Calculated properties

When Ba2CoIn2O6 [Cm, no. 8] is calculated with PBE+U, the unit cell volume is 363.0 Å³ and the number of formula units Z is 2.
We ran PET-MAD-S 1.6 (machine-learned potential) on RaP2O6 [P-31m, no. 162] and found that its cell volume (Z = 1) is 110.3 Å³ and its volume per atom is 12.25 Å³.
When cinnabar-type CdTe is calculated with HISS, the conventional cell volume is 185.9 Å³ and the number of formula units Z is 3.
When Ca4Cu2P3I [P-3m1, no. 164] is calculated with DFT (r2SCAN), the unit cell volume (10 atoms) is 225.4 Å³.
When MoCu [P4/mmm, no. 123] is calculated with DFT (r2SCAN), the conventional cell volume (2 atoms) is 27.13 Å³.
When Mg2ZnBN3 [I4/mmm, no. 139] is calculated with DFT (r2SCAN), the volume of the unit cell is 293.5 Å³ and the number of formula units Z is 4.
We ran r²SCAN+SOC on TaNb2W8 [C2/m, no. 12] and found that its cell volume V is 360.4 Å³ and its number of atoms in the cell is 22.
We ran r²SCAN+U on Mo9O21(PO4) [P1] and found that its volume of the conventional unit cell is 910.7 Å³ and its number of atoms in the cell is 70.
When NbW3TiN5 [P3m1, no. 156] is calculated with DFT-PBE, the volume of the conventional unit cell is 103.3 Å³ and the number of formula units Z is 1.
We ran DFT (r2SCAN) on PdAl2 [Fm-3m, no. 225] and found that its unit-cell volume is 205.5 Å³ and its number of formula units Z is 4.
We ran r²SCAN+D3(BJ) on HfZrVS6 [R3, no. 146] and found that its unit-cell volume (hexagonal axes, 27 atoms) is 558.3 Å³ and its volume per atom is 20.68 Å³.
When ordered Mg0.75Zn0.25Te [I-42m, no. 121] is calculated with DFT (r2SCAN), the unit cell volume (16 atoms) is 519.2 Å³ and the volume per atom is 32.45 Å³.
We ran PBE+U on Mg7Mn5O12 [P3m1, no. 156] and found that its volume of the unit cell is 248.6 Å³ and its number of atoms in the cell is 24.
We ran PET-OMat-S (machine-learned potential) on TiGe [F-43m, no. 216] and found that its cell volume V is 199.9 Å³, its number of formula units Z is 4 and its volume per atom is 24.99 Å³.
We ran HSEsol on Hg8Cd3OsTe8S4 [Cm, no. 8] and found that its volume of the unit cell is 1427 Å³ and its number of atoms in the cell is 48.
When herzenbergite (SnS) is calculated with rev-vdW-DF2, the cell volume is 198.6 Å³, the number of atoms in the cell is 8 and the volume per atom is 24.82 Å³.
When Sn3Te [P4/mmm, no. 123] is calculated with DFT-PBEsol, the cell volume V is 116.6 Å³, the number of formula units Z is 1 and the volume per atom is 29.14 Å³.
We ran DFT (r2SCAN) on Sr3NTe [Pm-3m, no. 221] and found that its unit cell volume (Z = 1) is 140.4 Å³ and its volume per atom is 28.08 Å³.
We ran DFT-PBEsol on CrRh4CuAl2 [P4/mmm] and found that its conventional cell volume (8 atoms) is 104.0 Å³ and its volume per atom is 13.00 Å³.
We ran PET-OMAD-S (machine-learned potential) on NaHg2 [P6/mmm, no. 191] and found that its unit cell volume is 69.76 Å³ and its number of atoms in the cell is 3.
We ran r²SCAN+U on CoMn2(PO4)3 [P-1, no. 2] and found that its cell volume V is 422.3 Å³ and its number of formula units Z is 2.
When AgZr3 [I4/mmm, no. 139] is calculated with DFT (r2SCAN), the unit cell volume (8 atoms) is 170.3 Å³.
We ran DFT-PBEsol on zinc-blende BN and found that its unit cell volume is 46.96 Å³ and its number of atoms in the cell is 8.
We ran OFR2 on MgZrF6 [P4/mmm, no. 123] and found that its unit cell volume is 132.1 Å³ and its number of atoms in the cell is 8.
When Sn2TiO4 [P4_2/mbc, no. 135] is calculated with DFT (r2SCAN), the conventional cell volume (28 atoms) is 431.4 Å³.
When Hf3Si2 [P4/mbm, no. 127] is calculated with HSE06+D3, the volume of the conventional unit cell (10 atoms) is 173.2 Å³.
We ran DFT (r2SCAN) on YAg2GaS4 [I-4] and found that its cell volume is 385.4 Å³ and its number of atoms in the cell is 16.
When ScZr3N5 [P-1, no. 2] is calculated with DFT (r2SCAN), the unit cell volume is 236.3 Å³ and the number of formula units Z is 2.
We ran r²SCAN+U on Li4CuP6O18 [P1, no. 1] and found that its cell volume V is 390.9 Å³, its number of formula units Z is 1 and its volume per atom is 13.48 Å³.
We ran GFN1-xTB (tight binding) on Ga3P2As [Cc, no. 9] and found that its unit cell volume (Z = 4) is 550.3 Å³.
When orthorhombic CaSiN2 is calculated with r²SCAN+rVV10, the volume of the unit cell is 761.6 Å³, the number of atoms in the cell is 64 and the volume per atom is 11.90 Å³.
We ran r²SCAN+rVV10 on Th(PO4)I [Cmcm] and found that its unit-cell volume is 485.0 Å³ and its number of formula units Z is 4.